Calculated properties

r2SCAN meta-GGA gives potassium silicide (I4$_{1}$/acd, #142) an energy above hull of 15 meV/atom, a cohesive energy of 2.89 eV/atom and a density of 1.85 g/cm³.
DFT-LDA predicts that TiSi$_{2}$O$_{6}$ (C2, #5) (+3.6% uniaxial strain parallel to [010]) (remark: doubtful) has a mean electron mass of 5.13 electron masses.
r2SCAN+U gives MnMgLi$_{2}$Br$_{6}$ (R3, #146) an energy of formation of -1.56 eV per atom.
r2SCAN+rVV10 gives CdCN$_{2}$(01$\bar{1}$2) on a Cu$_{2}$ZnSnS$_{4}$(100) substrate a work of separation of 0.345 J/m², a shortest distance across of 1.79 Å and an interface dipole of -1.06 eV.
the study of doping limits (r2SCAN, against HSE06's band edges) gives Zn2Ge3O8 (P4332) a n-type doping limit below the conduction-band bottom of -0.18 eV and a p-type doping limit above the valence-band top of 2.30 eV.
r2SCAN meta-GGA predicts that Pd$_{3}$Na$_{2}$Si (R$\bar{3}$m, #166) has an energy of formation of -0.44 eV per atom.
r2SCAN meta-GGA predicts that Zr5Sb3As (P63/mcm) has a rms displacement at 298 K (Zr, c) of 0.081 Å, a rms displacement at 298 K (Zr, perpendicular to c) of 0.074 Å, a rms displacement at 298 K (Sb, c) of 0.080 Å, a rms displacement at 298 K (Sb, perpendicular to c) of 0.069 Å, a rms displacement at 298 K (As, c) of 0.082 Å and a rms displacement at 298 K (As, perpendicular to c) of 0.073 Å.
r2SCAN meta-GGA predicts that Zn$_{3}$CuZr$_{2}$ (P6$_{3}$/mmc, #194) has a resistivity times mean free path along worst axis of 25.1 ×10⁻¹⁶ Ω m² and a spin polarisation of current of -16 %.